Computed values

r2SCAN+U predicts that KV(CO3)(PO4) (P21, No. 4) has an energy above the hull (EAH) of 41 meV atom⁻¹ and a crystal density of 2.82 g/cm^3. r2SCAN predicts that a (110) slab of Ba3Ca (about 14 Å thick, with Sr for the outermost Ba) has a WF of 2.55 eV. r2SCAN predicts that Zn4B6O12S (I-43m, No. 217) (remark: without LO-TO splitting) has a highest phonon wavenumber at q = 0 (without LO–TO splitting) of 1078 cm-1. r2SCAN gives SrMgNiGa (R3m, No. 160) a number of 3d electrons per nickel atom in filled states of 9.0, an occupied Ni 3d band center relative to the Fermi level of -1.61 eV, a number of 4s electrons per gallium atom in filled states of 1.6, an occupied Ga 4s band center relative to the Fermi level of -6.53 eV, a number of 4p electrons per gallium atom in filled states of 3.2 and an occupied Ga 4p band center relative to the Fermi level of -2.30 eV. Measurements on unstrained Ta2O5 (phase not stated) find an electronic permittivity of 4.84 (refractive index squared) and a refractive index of 2.28 (at 400 nm). PBEsol predicts that B-Ta2O5 (-1.5% biaxial strain in the (001) plane, other dimensions held) has a lowest optical-branch frequency at the BZ center (negative for an imaginary mode) of 80.46 cm-1, an average ε_∞ of 5.689 and an orientationally averaged refractive index in the long-wavelength limit of 2.385. HSE06+SOC gives CB electrons in Mg3SeS2 (Immm, No. 71) a S (600 K, doping 1e+18 cm⁻³) of -535 uV/K, a S (600 K, doping 1e+19 cm⁻³) of -339 uV/K, a S (600 K, doping 1e+20 cm⁻³) of -157 uV/K and a S (600 K, doping 1e+21 cm⁻³) of -44 uV/K. r2SCAN+SOC predicts that TiSn2O4 (P42/mbc, No. 135) (remark: The undoped crystal's own electrons and holes change the coefficient by 10 μV/K or more up to 10¹⁸ per cm³ at 900 K, and the second set's often at heavier doping and lower temperature too. Those values hang on the gap, and on giving electrons and holes the same relaxation time. r2SCAN usually makes a gap too narrow) has an intrinsic Seebeck coefficient along the a axis at 600 K of 844 uV/K, an intrinsic Seebeck coefficient along the a axis at 900 K of 665 uV/K, a Seebeck coefficient along c at zero doping and T = 600 K of -244 uV/K and a Seebeck coefficient along c at zero doping and T = 900 K of -198 uV/K. r2SCAN+rVV10 with HSE06 band edges gives MgB7 (011) [Imma] covered by BaF2 (110) [Fm-3m] a valence-band edge of BaF2 above that of MgB7 of -4.02 eV and a conduction-band edge of BaF2 above that of MgB7 of 2.66 eV. r2SCAN gives SmRhH6 (R-3m) (remark: 4f levels left out) an energy above the hull (EAH) of 0.0 meV atom⁻¹ and a crystal density of 6.29 g/cm^3. r2SCAN+SOC gives CuWO4 (P-1, No. 2) an orbital magnetic moment of copper with spins along [−0.53 0.18 1] of 0.029 μ_B and an orbital magnetic moment of copper with spins along [−0.82 1 −0.48] of 0.033 μ_B. WC predicts that CrMo4 (R-3m) has a mean density of states in a window of roughly ±0.2 eV centred on E_F of 0.692 states/eV per atom. revTPSS predicts that post-perovskite CaPtO3 has an elastic stiffness coefficient c33 of 315 GPa, an elastic stiffness coefficient c44 of 68.0 GPa and an elastic stiffness coefficient c66 of 90.1 GPa. r2SCAN gives Ag3PdF6 (Fmmm, No. 69) an electron effective mass m* of 1.20 m0. r2SCAN gives Ti5SnSi2 (I4/mcm) an electronic DOS at the Fermi energy of 0.76 per eV per atom. r2SCAN+rVV10 predicts that BaAgPuS3 (Cmcm, No. 63) has an opposite-spin valence band edge below the VBM of 1.37 eV and an energy separation between the spin-up and spin-down conduction band minima of 0.66 eV. r2SCAN predicts that SrZr4CN4 (R-3m, No. 166) has a crystal density of 6.54 g/cm^3, an energy relative to competing phases of 0 meV atom⁻¹, an E_coh of 6.76 eV per atom and a DOS at E_F of 0.21 per eV per atom.